DFT results

With r2SCAN+rVV10, we obtain for SnTe3Tl4 (R-3m) a unit cell volume (hexagonal axes, Z = 3) of 834.0 Å³.
Calculations on antifluorite Rb2Se (Fm-3m) with PBEsol yield a conventional cell volume of 503.8 Å³ and a number of atoms in the cell of 12.
With PBEsol, we obtain for Y2Mn3FeGe4 (C222) a unit-cell volume of 319.3 Å³ and a number of atoms in the cell of 20.
Calculations on pyrochlore Lu2Ti2O7 (Fd-3m) with PBE yield a cell volume (Z = 8) of 1024 Å³.
With PET-OMat-S+D3(BJ) (machine-learned potential), we obtain for Br6PbTi (R3) a cell volume (hexagonal axes, 24 atoms) of 767.6 Å³.
Calculations on LuMg2Zn4 (I4/mmm) with PET-OMAD-S (machine-learned potential) yield a volume of the unit cell of 244.1 Å³, a number of atoms in the cell of 14 and a volume per atom of 17.43 Å³.
Calculations on NaCl-type BrK with PBEsol yield a conventional cell volume of 281.8 Å³ and a number of atoms in the cell of 8.
Calculations on BeRh4Si2 (P4/mmm) with r2SCAN yield a conventional cell volume (Z = 1) of 89.11 Å³.
With CHGNet 0.3.0 (machine-learned potential), we obtain for Ba2BiO6Sb (P4/mmm) a volume of the conventional unit cell of 166.5 Å³ and a number of formula units Z of 1.
With SCAN, we obtain for Ru3W (Pmmm) a unit cell volume of 56.02 Å³ and a number of formula units Z of 1.
With r2SCAN+D3(BJ)-ATM, we obtain for Sc2Ru3In (Cmmm) a volume of the conventional unit cell of 194.1 Å³, a number of atoms in the cell of 12 and a volume per atom of 16.17 Å³.
Calculations on Mg4O5Zn (I4/mmm) with HSE06 yield a unit cell volume (20 atoms) of 187.6 Å³.